Pb$_{4}$S$_{5}$Zn [I4, no. 79]
functional: DFT-HSE06
density: 7.007 g/cm³
mean distance to the nearest neighbour: 2.624 Å
lattice constant a: 9.143 Å
lattice constant c: 5.978 Å
mean distance from the Zn site to its 5 nearest neighbours: 2.544 Å

amorphous La46Nb40Al14 oxide
functional: r2SCAN+rVV10
remark: a learned potential made the glass
density: 5.328 g/cm³
Young's modulus: 87.235 GPa
mean coordination of the cations: 6.289
mean bond length: 2.243 Å
formation energy: -3.353 eV/atom

a-Si$_{0.66}$Ca$_{0.22}$Y$_{0.12}$O$_{1.72}$
functional: r2SCAN+rVV10
remark: a learned potential made the glass
density: 2.884 g/cm³
Young's modulus: 71.616 GPa
mean coordination of the cations: 4.661
mean bond length: 1.940 Å
formation energy: -3.182 eV/atom

Sb$_{3}$TbTe$_{6}$ [P2$_{1}$/m, no. 11]
functional: r2SCAN+rVV10
density: 6.43 g/cm³
energy above competing phases: 29 meV/atom

C$_{18}$H$_{22}$P$_{2}$O$_{4}$ [P$\bar{1}$, no. 2]
functional: HSE06+D3
density: 1.310 g/cm³
mean distance to the nearest neighbour: 1.131 Å
lattice constant a: 7.062 Å
lattice constant b: 7.526 Å
lattice constant c: 9.807 Å
mean distance from the P site to its 2 nearest neighbours: 1.715 Å

CuPd2F6 [Pbcn]
functional: DFT-r2SCAN
density: 5.58 g/cm³
energy above competing phases: 14 meV/atom
cohesive energy: 3.47 eV/atom

V2MoGe2 [P4/mbm]
functional: DFT-r2SCAN
density: 7.90 g/cm³
energy above competing phases: 164 meV/atom
cohesive energy: 4.72 eV/atom
states at Fermi level: 0.72 per eV per atom

amorphous Ti53Si32Cu15
functional: DFT-r2SCAN
remark: a learned potential made the glass
density: 4.85 g/cm³

Al$_{2}$N$_{2}$Ti$_{3}$V [P3m1, no. 156]
functional: DFT-PBEsol
density: 4.60 g/cm³
energy above competing phases: 11 meV/atom
states at Fermi level: 0.56 per eV per atom

Cl$_{6}$Cs$_{2}$CuIn [Fm$\bar{3}$m, no. 225]
functional: DFT-r2SCAN
density: 4.079 g/cm³
mean distance to the nearest neighbour: 2.761 Å
lattice constant a: 10.23 Å
mean distance from the Cu site to its 6 nearest neighbours: 2.545 Å

In4Se [I4/m]
functional: r2SCAN+rVV10
remark: elastically unstable
density: 7.03 g/cm³

CoO$_{12}$Ru$_{2}$Sr$_{6}$ [C2/m, no. 12]
functional: r2SCAN+U
density: 5.62 g/cm³

ordered Ti$_{1.5}$Hf$_{1.5}$V [Immm, no. 71]
functional: DFT-r2SCAN
density: 9.016 g/cm³
mean distance to the nearest neighbour: 2.705 Å
lattice constant a: 3.342 Å
lattice constant b: 4.608 Å
lattice constant c: 18.68 Å
mean distance from the Hf site to its 8 nearest neighbours: 2.909 Å

GaNO$_{4}$Sn [P2$_{1}$, no. 4]
functional: r2SCAN+rVV10
density: 5.08 g/cm³
energy above competing phases: 31 meV/atom
cohesive energy: 4.84 eV/atom

B$_{7}$Ca$_{19}$P$_{5}$Zr$_{69}$ amorphous alloy
functional: DFT-r2SCAN
remark: a learned potential made the glass; the alloy has partly unmixed
density: 4.96 g/cm³

CMgN$_{2}$Ti$_{2}$ [P$\bar{3}$m1, no. 164]
functional: DFT-r2SCAN
density: 4.47 g/cm³
energy above competing phases: 38 meV/atom
cohesive energy: 6.06 eV/atom
states at Fermi level: 0.09 per eV per atom

ordered Mg$_{0.8}$Zn$_{0.2}$O [C2/m, no. 12]
functional: DFT-r2SCAN
density: 4.30 g/cm³
energy above competing phases: 18 meV/atom
cohesive energy: 4.94 eV/atom

MgTaIr2 [P4/mmm]
functional: DFT-PBEsol
density: 15.80 g/cm³
mean distance to the nearest neighbour: 2.714 Å
lattice constant a: 3.214 Å
lattice constant c: 6.000 Å
mean distance from the Ir site to its 14 nearest neighbours: 2.903 Å

ScCuGe [P-62m]
functional: DFT-r2SCAN
density: 6.23 g/cm³
energy above competing phases: -62 meV/atom
cohesive energy: 4.64 eV/atom
states at Fermi level: 0.15 per eV per atom

Ge$_{7}$Hf$_{6}$Pt$_{7}$Sc [R3, no. 146]
functional: DFT-r2SCAN
density: 12.08 g/cm³
energy above competing phases: 236 meV/atom
cohesive energy: 6.04 eV/atom
states at Fermi level: 0.35 per eV per atom

C$_{16}$H$_{20}$N$_{10}$O$_{8}$Zn [P$\bar{1}$, no. 2]
functional: r2SCAN+rVV10
density: 1.58 g/cm³

Hf$_{2}$MgZr$_{6}$ [P$\bar{6}$m2, no. 187]
functional: DFT-r2SCAN
density: 7.34 g/cm³

indium vanadate (InVO$_{4}$) [P$\bar{1}$, no. 2]
functional: DFT-r2SCAN
density: 5.70 g/cm³
cohesive energy: 5.28 eV/atom
experiment: InVO4 (phase not stated): density 4.61 g/cm³ (crystalline phase)

Fe$_{4}$Pd$_{2}$Pt$_{3}$ [C2/m, no. 12]
functional: DFT-r2SCAN
density: 13.4 g/cm³

Al$_{2}$STe$_{2}$ [Cc, no. 9]
functional: r2SCAN+rVV10
density: 3.92 g/cm³
energy above competing phases: 42 meV/atom
cohesive energy: 3.84 eV/atom

Bi$_{2}$GeSe$_{4}$ [R$\bar{3}$m, no. 166]
functional: r2SCAN+D4
density: 6.98 g/cm³

amorphous Al74Hf26 oxide
functional: r2SCAN+rVV10
remark: a learned potential made the glass
density: 5.21 g/cm³

Bi$_{13}$O$_{24}$Tm$_{3}$ [R3, no. 146]
functional: DFT-r2SCAN
density: 8.77 g/cm³
energy above competing phases: 13 meV/atom

GeIn$_{2}$S [I$\bar{4}$2d, no. 122]
functional: DFT-r2SCAN
density: 4.99 g/cm³
cohesive energy: 3.25 eV/atom

a-As$_{5}$Se$_{70}$Si$_{25}$
functional: r2SCAN+rVV10
remark: a learned potential made the glass
density: 3.48 g/cm³

amorphous Fe69P24B7
functional: DFT-r2SCAN
remark: a learned potential made the glass
density: 6.84 g/cm³

a-Hf$_{0.68}$Nb$_{0.17}$Si$_{0.15}$O$_{2.085}$
functional: r2SCAN+rVV10
remark: a learned potential made the glass
density: 7.35 g/cm³